Simulation summary

- intermetallic RuBe2 (P63/mmc, #194): r2SCAN cell volume V 113.5 Å³, number of atoms in the cell 12